First-principles data

| Formula | Symmetry | Theory | Result |
|---|---|---|---|
| Cu2ZrCl6 | R3 | rVV10 | conventional cell volume (hexagonal axes) 630.6 Å³; number of formula units Z 3; volume per atom 23.36 Å³ |
| TiNb3Ru4 | Cmmm | PBE | conventional cell volume 249.0 Å³; number of formula units Z 2 |
| CaIr2Al4 | Pnma | r2SCAN | conventional cell volume (28 atoms) 485.0 Å³; volume per atom 17.32 Å³ |
| Rh2PdPtIn2Sb2 | P2/m | r²SCAN+rVV10 | conventional cell volume (Z = 1) 155.4 Å³; volume per atom 19.42 Å³ |
| LiH2OCl | Cmcm | PET-OMat-S (machine-learned potential) | conventional cell volume 451.2 Å³; number of formula units Z 8 |
| CoZr4(AsO4)6 | Pc | r²SCAN+U | conventional cell volume (70 atoms) 1093 Å³; volume per atom 15.61 Å³ |
| HfZr3Rh4Cu4Zn4 | I222 | PBEsol | conventional cell volume 474.1 Å³; number of formula units Z 2 |
| RhIrNi2Al4 | Pmm2 | MS2 | conventional cell volume 100.4 Å³; number of atoms in the cell 8 |